First-principles data

TlAgPuS<sub>3</sub> (Cmcm, #63); r2SCAN; other spins edge below the valence band top 0.15 eV; other spins edge above the conduction band bottom 1.19 eV
amorphous Sb56Te28Se16; r²SCAN with HSE06's shift (remark: a learned potential made the glass; this method failed a lab check: Tauc gap, between like materials); calculated Tauc gap 0.439 eV
AlGaAs<sub>2</sub>(110) with a TaMoN overlayer; r2SCAN; interface energy 0.71 J/m²
Sc<sub>3</sub>Ge<sub>2</sub> (R-3, #148); r2SCAN; elastic constant (C15) 6.0 GPa
Pu<sub>3</sub>Au<sub>4</sub>Al<sub>2</sub> (C2/m, #12); r2SCAN; volume 22.1 Å³ per atom
InMnSr₂S₅ (No. 36); r2SCAN; magnetic moment 0.00 μB per atom
NaTiO(AsO<sub>4</sub>) (P2<sub>1</sub>/c, #14), 300 K; r2SCAN; frequency below which heat is carried (50%) 66 cm-1; frequency below which heat is carried (90%) 416 cm-1
Ba<sub>2</sub>InGa<sub>4</sub>Al<sub>3</sub> (P-4m2, #115); r2SCAN; shear modulus 35.6 GPa; Young's modulus 87.3 GPa; Poisson ratio 0.23; density 5.29 g/cm³; hydrostatic bulk modulus 53.3 GPa; universal anisotropy index 0.09
TlH<sub>3</sub>Br<sub>4</sub> (R-3c, #167); HSE06; calculated band gap 4.52 eV
BaSeS<sub>3</sub> (P2<sub>1</sub>/m, #11); r²SCAN+rVV10; elastic constant (C11) 67.9 GPa; elastic constant (C12) 20.2 GPa; elastic constant (C13) 13.0 GPa; elastic constant (C22) 65.2 GPa; elastic constant (C23) 19.2 GPa; elastic constant (C33) 37.6 GPa
La3CuGeS7 (P63), La vacancy, in the growth that favours it most; r²SCAN with HSE06 band edges (remark: further charges may be stable); formation energy with Fermi level in mid gap 1.45 eV
Y<sub>10</sub>Ga<sub>3</sub>Te<sub>3</sub> (P-62m, #189); r2SCAN; electrons per atom (filled shells, Te 5s) 1.6; band centre from the Fermi level (filled shells, Te 5s) -12.86 eV; electrons per atom (filled shells, Te 5p) 4.3; band centre from the Fermi level (filled shells, Te 5p) -4.67 eV